First-principles data

[HSE06 + SOC] CdGa4As4Se in R3m, conduction-band electrons: highest power factor over relaxation time (300 K) = 1.3 ×10¹⁰ W/(m K² s), highest power factor over relaxation time (600 K) = 4.8 ×10¹⁰ W/(m K² s), highest power factor over relaxation time (900 K) = 13 ×10¹⁰ W/(m K² s)
[r²SCAN] Cu2AsPO7 in Cm: formation energy = -1.45 eV/atom
[r²SCAN] ScHf2Co3 in P4/mmm: mean interband ε2 from 800 to 2500 nm = 13
[r²SCAN+rVV10] C16H10AuN6NaS6 in P21/c: bulk modulus = 14 GPa
[r²SCAN+rVV10] BeN6O14 in Fdd2: electron density of states mass = 18 m_e, effective density of conduction states at 300 K = 2e+21 per cm³, distance to the next conduction band = 0.00 eV, hole density of states mass = 30 m_e, effective density of valence states at 300 K = 4.2e+21 per cm³, distance to the next valence band = 0.00 eV
[PET-OMAD-S (machine-learned potential)] Na2PbCl4 in Cmmm: shear modulus (Hill average) = 7.91 GPa, Young's modulus (Hill average) = 19.90 GPa, Poisson's ratio (Hill average) = 0.257, longitudinal speed of sound in a polycrystal = 2.648 km/s, transverse speed of sound in a polycrystal = 1.513 km/s, elastic Debye temperature = 166.6 K
[Boltzmann equation in PET-OMat, on a structure that the potential relaxed and DFT didn't] K3Ni2O4 in Cmcm, temperature: 300 (remark: without scattering by spins): lattice thermal conductivity along b at 300 K by the Boltzmann equation in a learned potential = 1.53 W/(m K), lattice thermal conductivity along c at 300 K by the Boltzmann equation in a learned potential = 4.41 W/(m K)
[HSE] Co2Ga3 in P-3m1: calculated band gap = 0.00 eV
[r²SCAN] BaLaIn in P4/nmm: bulk modulus = 22 GPa
[HSE] a-In40O60, substitutional C impurity at the O site (remark: this method failed its lab check; a learned potential made the glass; only 3 of 6 sites gave a value; often metastable): standard deviation over sites of the transition level above valence band (0/-1) = 0.13 eV, standard deviation over sites of the transition level above valence band (0/-2) = 0.24 eV
[r²SCAN+rVV10] MoO3-II in P21/m, uniaxially strained by +0.75% along [001]: lowest optical phonon at the zone centre (negative if imaginary) = 97.80 cm⁻¹
[r²SCAN] ThGe (100) surface in Fm-3m: work function = 3.90 eV
[r²SCAN] Mo3NiB3 in Cmcm: states at the Fermi level = 0.35 per eV per atom
[HSE] HfVS2Te2 in P-6m2 (remark: doubtful: it includes the strain energy of another functional's geometry): formation energy = -0.99 eV/atom
[r²SCAN] Sc6O5N in C2/m: field gradient Vzz (N) = 0.06 ×10²¹ V/m², field gradient's asymmetry (N) = 0.27, quadrupole coupling size (N) = 0.030 MHz, highest NQR line (N) = 0.024 MHz
[TASK] Mg5ZnO6 in P-6m2: calculated smallest direct gap = 4.678 eV
[r²SCAN+rVV10] CaLa2O2 in I4/mmm: electrons per atom (filled shells, La 5d) = 1.5, band centre from the Fermi level (filled shells, La 5d) = -3.88 eV, electrons per atom (filled shells, La 4f) = 0.2, band centre from the Fermi level (filled shells, La 4f) = -4.26 eV, electrons per atom (filled shells, O 2p) = 4.7, band centre from the Fermi level (filled shells, O 2p) = -5.31 eV
[r²SCAN+U] Ba3Mn2WO9 in P-3m1: site moments (Mn) = 3.55 μB
[r²SCAN] Co3NiSi8 in Pm-3m: lattice constant a = 5.324 Å, density = 5.063 g/cm³, mean distance to the nearest neighbour = 2.301 Å, shortest distance from Co to its first shell of neighbours = 2.299 Å, longest distance from Co to its first shell of neighbours = 2.299 Å
[r²SCAN] Li3Ce3NpS8 in R-3m: site moments (Ce) = 0.98 μB, site moments (Np) = 2.96 μB
[r²SCAN+rVV10 with dielectric-dependent hybrid r²SCAN band edges] I-42d AgInSe2(110) on F-43m CuI(110) (remark: not checked against measurements): valence offset (film less substrate) = -0.24 eV, conduction offset (film less substrate) = -2.14 eV
[BLYP, Reuss's bound, as under hydrostatic pressure] hexagonal La2O3: bulk modulus = 103 GPa; vs lab value: bulk modulus = 113 GPa (A-type hexagonal)
[r²SCAN+rVV10] MgIn3Bi in P-1: elastic constant (C24) = -2.2 GPa, elastic constant (C25) = 0.4 GPa, elastic constant (C26) = -0.8 GPa, elastic constant (C34) = -0.2 GPa, elastic constant (C35) = -0.7 GPa, elastic constant (C36) = 1.9 GPa
[HSE06 + SOC] ScB3O6 in C2, holes: Seebeck coefficient at 300 K (doping 1e+18 per cm³) = 603 μV/K, Seebeck coefficient at 300 K (doping 1e+19 per cm³) = 405 μV/K, Seebeck coefficient at 300 K (doping 1e+20 per cm³) = 215 μV/K, Seebeck coefficient at 300 K (doping 1e+21 per cm³) = 68 μV/K